Simulation summary

Zn3GaAlO6 (R3m) was studied in DFT (LDA), where its cell volume per atom equals 10.6 Å3/atom.
ScGaN2 (P3m1) (-3% uniaxial strain along [1-100]) was studied in DFT (LDA), where its cell volume per atom equals 12.3 Å3/atom.